Computed values

Na3BeAlSi2O8 (P2_12_12) by GW (G₀W₀@r²SCAN) => computed least direct gap 8.04 eV, quasiparticle weight at valence top 0.81, quasiparticle weight at conduction bottom 0.88
wollastonite (calcium metasilicate) (P-1), V_{Ca}^0 center, Wyckoff 2i, x = 0.03, y = 0.25, z = 0.01, calcium-rich growth by DFT (r2SCAN) => unrelaxed formation energy 12.05 eV, change of net moment 2 μB
Ag2NiRhF8 (P2/m), (10-1) surface, ending in 2 F over 2 F and Ag2NiRh by DFT (r2SCAN) => moment within spheres of topmost atoms (Ni) 1.53 μB
C8H14N2O9 (P2_1) by r²SCAN+rVV10 => hole mass (at 18° from [101]) 2.0 m_e, hole mass (along b) 7.4 m_e, hole mass (at 25° from [10−1]) 9.9 m_e
ZrCoBi (F-43m), at 600 K by DFT (r2SCAN) => frequency below which heat is carried in 100 nm grains (50%) 81 cm-1, frequency below which heat is carried in 100 nm grains (90%) 175 cm-1
amorphous Si52Ba30B18 oxide by r²SCAN+rVV10 (remark: a learned potential made the glass) => longitudinal speed of sound 4.17 km/s, transverse speed of sound 2.27 km/s
BaCu2As2 (P4/mmm) by DFT (r2SCAN) => permittivity at 633 nm (ε1) 3.8, permittivity at 633 nm (ε2) 6.7
CoAuF6 (P-1) by r²SCAN+U+rVV10 => mean electron effective mass 2.90 electron masses